Simulation summary

Within the Boltzmann equation for a metal (on r2SCAN's electron-phonon coupling, with PBEsol's spin-orbit correction), orthorhombic intermetallic TaRhGa [Pnma, no. 62] (spin-orbit: if heavy) is found to have an intrinsic (phonon-limited) resistivity ρ<sub>e</sub>-ph at T = 300 K (r²SCAN plus SOC correction, if any) of 108.17 μΩ-cm, a phonon-limited electrical resistivity at 300 K in the lowest-resistivity direction of 100.77 μΩ-cm, an electrical resistivity anisotropy ratio (max/min) of 1.12, a conduction-electron mean free path at 300 K calculated with r2SCAN plus any correction for spin-orbit interaction of 1.8 nm, a τ<sub>Drude</sub> (300 K, r2SCAN, SOC-corrected where applicable) of 5.3 fs and a ρ(300 K) for 8 nm × 8 nm wire (r2SCAN, SOC-corrected where applicable) of 117.2 μΩ-cm.